1. DyCoGe (space group Pnma): r2SCAN plasma frequency ω_p 1.63 eV, rms band velocity at the Fermi level 2.04 ×10⁵ m/s, ρλ 41.8 ×10⁻¹⁶ Ω m², ω_p,min 1.36 eV, highest plasma frequency ω_p in any direction 1.96 eV, ρλ product along the best axis 33.9 ×10⁻¹⁶ Ω m²
2. K2Br3F6 (space group C2/c, No. 15): r2SCAN plasma frequency ω_p 2.13 eV, rms band velocity at the Fermi level 4.75 ×10⁵ m/s, ρλ 51.6 ×10⁻¹⁶ Ω m², ω_p,min 0.02 eV, highest plasma frequency ω_p in any direction 3.68 eV, ρλ product along the best axis 17.2 ×10⁻¹⁶ Ω m²
3. Ag3P2S8 (space group P-3m1): r2SCAN+rVV10 plasma frequency ω_p 0.55 eV, rms band velocity at the Fermi level 1.24 ×10⁵ m/s, ρλ 213 ×10⁻¹⁶ Ω m², ω_p,min 0.52 eV, highest plasma frequency ω_p in any direction 0.60 eV, ρλ product along the best axis 166 ×10⁻¹⁶ Ω m²
4. TiFe6Ga6 (space group Immm, No. 71): r2SCAN plasma frequency ω_p 2.82 eV, rms band velocity at the Fermi level 3.18 ×10⁵ m/s, ρλ 22.1 ×10⁻¹⁶ Ω m², ω_p,min 2.44 eV, highest plasma frequency ω_p in any direction 3.07 eV, ρλ product along the best axis 19.1 ×10⁻¹⁶ Ω m²